DFT results

* GdNaRb2F6 (space group I4/m): r2SCAN meta-GGA volume of the unit cell (20 atoms) 352.0 Å³
* Al6CoLa (space group P4/mmm): vdW-DF-cx volume of the unit cell 148.5 Å³, number of formula units Z 1
* Y2RuZn (space group P4/mmm): MACE-MPA-0 (machine-learned potential) volume of the unit cell 85.47 Å³, number of formula units Z 1
* Y3GeTeSe (space group C2): mBEEF volume of the unit cell 318.3 Å³, number of formula units Z 2
* AgYSe2 (space group C2): GGA-PBEsol volume of the unit cell 190.3 Å³, number of atoms in the cell 8
* trirutile Li2GeF6: r²SCAN+rVV10 volume of the unit cell (Z = 2) 178.7 Å³
* NaK3N4I2 (space group Cm): optB88-vdW volume of the unit cell 527.3 Å³, number of formula units Z 2
* Mg4SrSb2Te2 (space group P-3m1): optB86b-vdW volume of the unit cell 256.9 Å³, number of atoms in the cell 9, volume per atom 28.54 Å³
* VNbAl2O8 (space group Pmma): HSE06 hybrid DFT volume of the unit cell (Z = 2) 275.2 Å³, volume per atom 11.47 Å³
* CrZrS2 (space group Pmm2): MACE-MPA-0 (machine-learned potential) (remark: not the ground state) volume of the unit cell (Z = 1) 68.65 Å³
* SnHgCuAgTe4 (space group I-4): r2SCAN meta-GGA volume of the unit cell (16 atoms) 513.0 Å³, volume per atom 32.06 Å³
* BaCaZn (space group P4/mmm): DFT-LDA volume of the unit cell 195.7 Å³, number of atoms in the cell 6
* NaSnSb (space group P4/nmm): GGA-PBEsol volume of the unit cell 194.1 Å³, number of atoms in the cell 6
* Cs2Li4MoO6 (space group P-3m1): r2SCAN meta-GGA volume of the unit cell 171.5 Å³, number of formula units Z 1
* CuCoFe2 (space group Cmmm): MACE-MPA-0 (machine-learned potential) volume of the unit cell 93.51 Å³, number of formula units Z 2
* CrAlIn2O6 (space group R3): r²SCAN+U volume of the unit cell (hexagonal axes, 30 atoms) 317.7 Å³